DFT results

| crystal | symmetry | case | method | remark | result |
|---|---|---|---|---|---|
| CdMgS4Zn2 | I-4m2 | - | MACE-MPA-0 (machine-learned potential) | - | lowest zone-center optical phonon frequency (negative if imaginary) -82.86 cm^-1 |
| wolframite-type GaO4Ta | - | - | r²SCAN shifted to the HSE06 gap | - | RI (long-wavelength limit) 2.09; ε_∞ 4.35; refractive index at a wavelength of 589 nm 2.13; long-wavelength birefringence 0.089; Δn(589 nm) 0.096; Abbe no. 37 |
| InAsSe3 | Cmc21 | As vacancy, in the growth that favours it most | r²SCAN+rVV10 with HSE06 band edges | further charges may be stable | ΔH_f (E_F = E_VBM + E_g/2) 0.83 eV |
| LaPtPb2 | P4/nmm | - | PBEsol | - | electronic density of states near the Fermi level (within about 0.2 eV) 0.381 states/eV per atom |